DFT results

compound	symmetry	system	theory	remark	result
La4RhZn3	P4/mmm, #123	-	DFT (r2SCAN)	-	states at the Fermi level 0.98 per eV per atom
BiCsTe2	P6_3/mmc, #194	-	the RPA on formation and cohesion (on r²SCAN's orbitals)	-	formation energy by the RPA -0.71 eV per atom
carbon dioxide	P4_2/mnm, #136	started as P42/mnm	DFT (LDA)	doubtful: it includes the strain energy of another functional's geometry	energy of formation -1.4 eV/atom
Cu2O4Zn	I4_1/a, #88	at 600 K	DFT (r2SCAN)	-	lattice thermal conductivity within one 100 nm grain (a) 3.1 W/(m K); lattice thermal conductivity within one 100 nm grain (b) 3.1 W/(m K); lattice thermal conductivity within one 100 nm grain (c) 4.1 W/(m K)